P-type transport in AuSbO3 (C2/m) was studied in r2SCAN with spin–orbit coupling (remark: The undoped crystal's own electrons and holes change the coefficient by 10 μV/K or more up to 10²⁰ per cm³ at 300 K, up to 10²⁰ at 600 K and up to 10²¹ at 900 K, and the second set's often at heavier doping and lower temperature too. Those values, of which some even have their sign reversed, hang on the overlap, and on giving electrons and holes the same relaxation time. r2SCAN can close a real gap. HSE06 gives these bands a gap of 0.44 eV), where its S at carrier concentration 1e+18 cm⁻³ and T = 300 K equals -11 uV/K, its S at carrier concentration 1e+19 cm⁻³ and T = 300 K equals 1 uV/K, its S at carrier concentration 1e+20 cm⁻³ and T = 300 K equals 73 uV/K and its S at carrier concentration 1e+21 cm⁻³ and T = 300 K equals 38 uV/K.
Conduction electrons in calcium pyroniobate (Ca2Nb2O7) (P2_1) was studied in HSE06 with spin–orbit coupling, where its S at carrier concentration 1e+18 cm⁻³ and T = 300 K equals -570 uV/K, its S at carrier concentration 1e+19 cm⁻³ and T = 300 K equals -372 uV/K, its S at carrier concentration 1e+20 cm⁻³ and T = 300 K equals -182 uV/K and its S at carrier concentration 1e+21 cm⁻³ and T = 300 K equals -70 uV/K.
P-type transport in GaPO3S (P1) was studied in HSE06 with spin–orbit coupling, where its S at carrier concentration 1e+18 cm⁻³ and T = 300 K equals 711 uV/K, its S at carrier concentration 1e+19 cm⁻³ and T = 300 K equals 513 uV/K, its S at carrier concentration 1e+20 cm⁻³ and T = 300 K equals 317 uV/K and its S at carrier concentration 1e+21 cm⁻³ and T = 300 K equals 137 uV/K.
Within HSE06 with spin–orbit coupling, conduction electrons in BaCu2GeSeS3 (P1) is found to have a S at carrier concentration 1e+18 cm⁻³ and T = 300 K of -385 uV/K, a S at carrier concentration 1e+19 cm⁻³ and T = 300 K of -196 uV/K and a S at carrier concentration 1e+20 cm⁻³ and T = 300 K of -60 uV/K.
Within r2SCAN with spin–orbit coupling, holes in BaErCuS3 (Cmcm) is found to have a S at carrier concentration 1e+18 cm⁻³ and T = 300 K of 505 uV/K, a S at carrier concentration 1e+19 cm⁻³ and T = 300 K of 311 uV/K, a S at carrier concentration 1e+20 cm⁻³ and T = 300 K of 148 uV/K and a S at carrier concentration 1e+21 cm⁻³ and T = 300 K of 67 uV/K.
Conduction electrons in NaCaAlF6 (P321) was studied in HSE06 with spin–orbit coupling, where its S at carrier concentration 1e+18 cm⁻³ and T = 300 K equals -422 uV/K, its S at carrier concentration 1e+19 cm⁻³ and T = 300 K equals -230 uV/K and its S at carrier concentration 1e+20 cm⁻³ and T = 300 K equals -78 uV/K.
Within r2SCAN with spin–orbit coupling, conduction electrons in pyrochlore yttrium zirconate is found to have a S at carrier concentration 1e+18 cm⁻³ and T = 300 K of -460 uV/K, a S at carrier concentration 1e+19 cm⁻³ and T = 300 K of -266 uV/K, a S at carrier concentration 1e+20 cm⁻³ and T = 300 K of -102 uV/K and a S at carrier concentration 1e+21 cm⁻³ and T = 300 K of -26 uV/K.
Conduction electrons in Ba3B6O11F2 (P2_1) was studied in r2SCAN with spin–orbit coupling, where its S at carrier concentration 1e+18 cm⁻³ and T = 300 K equals -444 uV/K, its S at carrier concentration 1e+19 cm⁻³ and T = 300 K equals -251 uV/K, its S at carrier concentration 1e+20 cm⁻³ and T = 300 K equals -90 uV/K and its S at carrier concentration 1e+21 cm⁻³ and T = 300 K equals -20 uV/K.